Crystal & Symmetry & System & Functional & Remark & Result \\
\hline
BGaP$_{2}$ & P$\bar{4}$m2, no. 115 & - & GGA-PBEsol & - & lowest optical phonon at the zone centre (negative if imaginary) 161.9 cm⁻¹; mean lattice thermal conductivity at 300 K 78.54 W/(m K); lattice thermal conductivity across the c axis at 300 K 87.75 W/(m K); lattice thermal conductivity along the c axis at 300 K 60.12 W/(m K); mean lattice thermal conductivity at 300 K with a single isotope of each element 85.94 W/(m K) \\
ordered Cd$_{0.5}$Hg$_{0.5}$Te & P3m1, no. 156 & (0001) in-plane biaxial strain of +1% & DFT-LDA & - & lowest optical phonon at the zone centre (negative if imaginary) 22.74 cm⁻¹ \\
Ca$_{2}$AsCl & R$\bar{3}$m, no. 166 & - & PBEsol+D3 & - & lowest optical phonon at the zone centre (negative if imaginary) 106.6 cm⁻¹ \\
Pb$_{2}$Si$_{4}$C$_{3}$Ge$_{3}$ & P3m1, no. 156 & - & PET-OMAD-S (machine-learned potential) & - & lowest optical phonon at the zone centre (negative if imaginary) 34.53 cm⁻¹ \\
ordered Ga$_{0.5}$Al$_{0.5}$N & P3m1, no. 156 & (0001) in-plane biaxial strain of +1% & GGA-PBEsol & - & lowest optical phonon at the zone centre (negative if imaginary) 184.2 cm⁻¹; mean lattice thermal conductivity at 300 K 156.7 W/(m K); lattice thermal conductivity across the c axis at 300 K 178.4 W/(m K); lattice thermal conductivity along the c axis at 300 K 113.1 W/(m K); mean lattice thermal conductivity at 300 K with a single isotope of each element 166.4 W/(m K) \\
TiSiC$_{2}$ & P$\bar{4}$m2, no. 115 & - & GGA-PBEsol & - & lowest optical phonon at the zone centre (negative if imaginary) 137.2 cm⁻¹ \\
Ga$_{2}$AlP$_{3}$ & P3m1, no. 156 & - & GGA-PBEsol & - & lowest optical phonon at the zone centre (negative if imaginary) 70.55 cm⁻¹; mean lattice thermal conductivity at 300 K 49.77 W/(m K); lattice thermal conductivity across the c axis at 300 K 54.61 W/(m K); lattice thermal conductivity along the c axis at 300 K 40.08 W/(m K); mean lattice thermal conductivity at 300 K with a single isotope of each element 51.34 W/(m K) \\
B$_{3}$N$_{2}$As & I$\bar{4}$m2, no. 119 & uniaxial [100] strain of -3% & GGA-PBEsol & - & lowest optical phonon at the zone centre (negative if imaginary) 252.1 cm⁻¹ \\
TiCuAl & I4mm & - & EAM (force field) & doubtful: it relaxed to a cell whose proportions differ from the given one's by over 8% & lowest optical phonon at the zone centre (negative if imaginary) 160.3 cm⁻¹ \\
Cu$_{3}$AsS$_{4}$ & I$\bar{4}$2m, no. 121 & - & PET-MAD-S 1.6 (machine-learned potential) & - & lowest optical phonon at the zone centre (negative if imaginary) 78.66 cm⁻¹ \\
ordered Mg$_{0.5}$Zn$_{0.5}$O & R3m, no. 160 & - & DFT-LDA & - & lowest optical phonon at the zone centre (negative if imaginary) 112.4 cm⁻¹ \\
epsilon-CoSi & - & (111) in-plane biaxial strain of +0.5% & GFN1-xTB (tight binding) & - & lowest optical phonon at the zone centre (negative if imaginary) 164.2 cm⁻¹ \\
δ-TiH2 & Fm-3m & at 4.5 GPa & GGA-PBEsol & - & lowest optical phonon at the zone centre (negative if imaginary) 1206 cm⁻¹ \\
Ag$_{2}$CuRu & P3m1, no. 156 & - & GGA-PBEsol & - & lowest optical phonon at the zone centre (negative if imaginary) 57.16 cm⁻¹ \\
K2PdC2 & P-3m1 & - & GGA-PBEsol & - & lowest optical phonon at the zone centre (negative if imaginary) 52.64 cm⁻¹; mean electronic relative permittivity 5.670; mean lattice thermal conductivity at 300 K 6.495 W/(m K); lattice thermal conductivity across the c axis at 300 K 1.858 W/(m K); lattice thermal conductivity along the c axis at 300 K 15.77 W/(m K); mean lattice thermal conductivity at 300 K with a single isotope of each element 6.657 W/(m K) \\
Ga$_{2}$AlNAs$_{2}$ & I$\bar{4}$m2, no. 119 & - & GGA-PBEsol & - & lowest optical phonon at the zone centre (negative if imaginary) 71.42 cm⁻¹ \\